{"compound": "rhombohedral Sb(0001)/cubic GaP(110)", "method": "r2SCAN+rVV10 with HSE06 band edges", "remark": "this method failed a lab check: a barrier's change between two metals on one substrate", "electron Schottky barrier [eV]": 1.25, "hole Schottky barrier [eV]": 0.96}
{"compound": "Bi(0001)/NaTaO3(001) interface", "method": "r2SCAN+rVV10 with HSE06 band edges", "electron Schottky barrier [eV]": 0.22}
{"compound": "Pd5In3/AlGaN2(0001) Schottky junction", "method": "r2SCAN with HSE06 band edges", "remark": "this method failed its lab check", "electron Schottky barrier [eV]": 1.69, "hole Schottky barrier [eV]": 2.49}
{"compound": "W/BP(110) Schottky junction", "method": "r2SCAN with HSE06 band edges", "remark": "this method failed a lab check: a barrier's change between two contacts on one III–V crystal; this method failed a lab check: a barrier's change between two nitrides or other such compounds on Si or Ge", "electron Schottky barrier [eV]": 1.17, "hole Schottky barrier [eV]": 0.776}
{"compound": "YPt3/Ge(111) Schottky junction", "method": "r2SCAN with HSE06 band edges", "remark": "this method failed its lab check", "electron Schottky barrier [eV]": 0.68, "hole Schottky barrier [eV]": -0.02}
{"compound": "Fm-3m Co2MnSn(110) on Fd-3m La2Hf2O7(110)", "method": "r2SCAN+rVV10 with HSE06 band edges", "remark": "this method failed a lab check: a barrier's change between two metals on one substrate", "electron Schottky barrier [eV]": 2.35, "hole Schottky barrier [eV]": 3.56}
{"compound": "Rh2Sn/H-terminated diamond(111) Schottky junction", "method": "r2SCAN with HSE06 band edges", "remark": "this method failed its lab check", "electron Schottky barrier [eV]": 4.81, "hole Schottky barrier [eV]": 0.48}
{"compound": "monolayer PtSe2/ZrTe2 interface", "method": "r2SCAN+rVV10 with HSE06 band edges", "remark": "this method failed a lab check: a barrier's change between two contacts, against spectra", "electron Schottky barrier [eV]": 0.904, "hole Schottky barrier [eV]": 0.837}
{"compound": "Ni(001)/ZrSiO4(101) interface", "method": "r2SCAN+rVV10 with HSE06 band edges", "electron Schottky barrier [eV]": 2.82}
{"compound": "I4/mcm Ta2Si(112) on C2/c Ta2O5(100)", "method": "r2SCAN+rVV10 with HSE06 band edges", "remark": "this method failed a lab check: a barrier's change between two metals on one substrate", "electron Schottky barrier [eV]": 0.367, "hole Schottky barrier [eV]": 4.32}
{"compound": "MgAg/AlN(0001) Schottky junction", "method": "r2SCAN with HSE06 band edges", "remark": "this method failed its lab check", "electron Schottky barrier [eV]": 2.43, "hole Schottky barrier [eV]": 3.17}
{"compound": "amorphous Hf0.6Ti0.4O1.45N0.36 on GaN", "method": "r2SCAN with hybrid band edges", "remark": "a learned potential made the glass; this method failed a lab check: barrier for electrons", "electron barrier height [eV]": 0.704}
{"compound": "NbAu2/α-Ga2O3(0001) Schottky junction", "method": "r2SCAN with HSE06 band edges", "remark": "this method failed its lab check", "electron Schottky barrier [eV]": 0.29, "hole Schottky barrier [eV]": 4.33}
{"compound": "Pt(001)/WO3(010) interface", "method": "r2SCAN+rVV10 with HSE06 band edges", "electron Schottky barrier [eV]": 0.14}
{"compound": "hexagonal YSi2(10-10)/hexagonal MoSe2(0001)", "method": "r2SCAN+rVV10 with HSE06 band edges", "remark": "this method failed a lab check: a barrier's change between two metals on one substrate", "electron Schottky barrier [eV]": 0.494, "hole Schottky barrier [eV]": 0.908}
{"compound": "HfB2/ZnSe(110) Schottky junction", "method": "r2SCAN with HSE06 band edges", "remark": "this method failed a lab check: a barrier's change between two contacts on one III–V crystal; this method failed a lab check: a barrier's change between two nitrides or other such compounds on Si or Ge", "electron Schottky barrier [eV]": 0.571, "hole Schottky barrier [eV]": 1.72}
{"compound": "Pt2Si on Si(001)", "method": "r2SCAN with HSE06 band edges", "electron Schottky barrier [eV]": 0.57, "hole Schottky barrier [eV]": 0.55, "experiment": "Pt2Si on Si: Schottky barrier for electrons 0.78 eV (n-type, highest reported value)"}
{"compound": "V2AlC/H-terminated diamond(111) Schottky junction", "method": "r2SCAN with HSE06 band edges", "remark": "this method failed its lab check", "electron Schottky barrier [eV]": 4.43, "hole Schottky barrier [eV]": 0.87}
{"compound": "trigonal Sc2C(01-11)/stannite-type Ag2ZnSnS4(103)", "method": "r2SCAN+rVV10 with HSE06 band edges", "remark": "this method failed a lab check: a barrier's change between two metals on one substrate", "electron Schottky barrier [eV]": 0.103, "hole Schottky barrier [eV]": 1.22}
{"compound": "Fm-3m YP(100) on P63/m Ba4Ta2O9(10-10)", "method": "r2SCAN+rVV10 with HSE06 band edges", "remark": "this method failed a lab check: a barrier's change between two metals on one substrate", "electron Schottky barrier [eV]": 3.08, "hole Schottky barrier [eV]": 2.52}
{"compound": "monolayer α-In2Se3 (octahedral In down) on Cr(110)", "method": "r2SCAN+rVV10 with HSE06 band edges", "remark": "the sheet didn't stay whole; this method failed a lab check: a barrier's change between two contacts, against spectra", "electron Schottky barrier [eV]": 0.455, "hole Schottky barrier [eV]": 1.08}
{"compound": "Ir(001) on YF3(111) (β-YF3 structure)", "method": "r2SCAN+rVV10 with HSE06 band edges", "electron Schottky barrier [eV]": 4.85}
{"compound": "TiSi2/SiGe(110) Schottky junction", "method": "r2SCAN with HSE06 band edges", "electron Schottky barrier [eV]": 0.69, "hole Schottky barrier [eV]": 0.34}
{"compound": "HfAl3/4H-SiC(0001) Schottky junction", "method": "r2SCAN with HSE06 band edges", "remark": "this method failed its lab check", "electron Schottky barrier [eV]": 1.04, "hole Schottky barrier [eV]": 2.10}